* orthorhombic NiPd<sub>2</sub> [Pnma]: r2SCAN magnetisation 0.46 T, spin polarisation at Fermi level -63 %
* tetragonal Sc<sub>2</sub>FeCo<sub>5</sub>B<sub>2</sub> [P4/mbm]: r2SCAN magnetisation 0.52 T, spin polarisation at Fermi level 28 %